* NdTa3O9 (P2_1/m): r2SCAN shifted to the HSE06 gap n∞ 2.12, high-frequency dielectric constant ε∞ 4.50, real part of the complex refractive index at 589 nm 2.17, birefringence Δn at long wavelengths 0.098, optical anisotropy Δn (589 nm) 0.112, Abbe's number 30